crystal; symmetry; system; functional; result
CsAgH₂Cl₄; I222, #23; -; r²SCAN+rVV10; atomic volume 25.2 Å³ per atom
SmN; P63mc; -; r²SCAN, of the electrons alone, at long wavelengths; "Δn 0.136; refractive index n 2.602"
SnSi₂Ge₃; Cm, #8; +1% biaxial strain in the (001) plane; rVV10; atomic volume 25.5 Å³ per atom
L21 Au₂HfIn; -; -; DFT (r2SCAN); "dimensionless electron–phonon coupling (EPC) strength λ 0.47; percentage of the electron-phonon coupling constant λ from the three lowest branches 55 %; SC transition temperature (Tc) 0.36 K; anisotropic superconducting transition temperature 0.36 K; McMillan superconducting critical temperature 0.41 K; Allen-Dynes superconducting critical temperature 0.42 K"
ZrSi2O6; C2/c; -; DD-RSH-CAM with spin-orbit coupling; computed energy band gap 9.17 eV
ScZr2N2; Immm; -; DFT (r2SCAN); "rigidity modulus 98.7 GPa; Young's modulus E 246 GPa; lateral contraction ratio ν 0.25; crystallographic density D_x 5.84 g cm⁻³; bulk modulus (K) 160 GPa; universal anisotropic index 0.66"
Ca2Ga0.214Al1.786O5; Ima2; random alloy; DFT (r2SCAN); E_form -3.23 eV/atom
TaClF₈; Pcca, #54; -; r²SCAN+rVV10; average electron effective mass 8.40 mₑ
Ta₂Fe₃Pt₄; C2/m, #12; -; DFT (r2SCAN); "closest Fe–Pt contact distance 2.69 Å; closest Ta–Pt contact distance 2.72 Å; closest Ta–Fe contact distance 2.73 Å"
rock-salt LiF (100) on a cubic Si (100) substrate, coincidence cell 3; -; -; r²SCAN+rVV10; "work per unit area to separate the interface into two free surfaces 0.315 J/m2; d_min (film–substrate) 1.73 Å; interface dipole barrier -1.71 eV"
LaTaON₂ (lanthanum tantalum oxynitride); Fmmm, #69; (001) slab, top layer LaN, then TaON, from the bulk band edges; DFT (r2SCAN); surface ionisation energy 2.77 eV
Pb(BF₄)Br; C2/m, #12; -; r²SCAN+rVV10 shifted to the HSE06 gap; "direct absorption onset at α = 1 μm⁻¹ 5.21 eV; computed E_onset − E_g 0.50 eV; direct absorption onset at α = 10 μm⁻¹ 5.50 eV; linear absorption coefficient (direct transitions, 589 nm) 0.00 per μm; ideal solar cell efficiency for a 0.5 μm thick absorber with direct absorption only 0.0 %"
proustite silver thioarsenite; -; -; DFT (r2SCAN); "EFG tensor eigenvalue V_zz for Ag -15.2 ×10²¹ V/m²; Ag quadrupolar asymmetry parameter η_Q 0.67; EFG tensor eigenvalue V_zz for As -17.1 ×10²¹ V/m²; As quadrupolar asymmetry parameter η_Q 0.00; As quadrupolar coupling magnitude 128 MHz; highest NQR transition frequency for As 64.1 MHz"
ScMn₂Si₂; I4/mmm, #139; on the lattice of DyMn2Si2; DFT (r2SCAN); "density of states N(E) averaged over approximately E_F ± 0.2 eV 0.621 states/eV per atom; spin polarisation near the Fermi level -16.06 %; highest spin moment of any atom 2.551 μ_B"
Mg₃Co₃(AsO₄)₄; P2₁/c, #14; -; r²SCAN+U shifted to the HSE06 gap; "refractive index at 589 nm nearly parallel to a* 1.78; refractive index n_b at 589 nm 1.81; n (λ = 589 nm, E at 9° to c) 1.81"
IrAlO₄; Pmmm, #47; Pmmm order with 0% unlike pairs; MACE-MPA-0 (machine-learned potential); atomic volume 10.3 Å³ per atom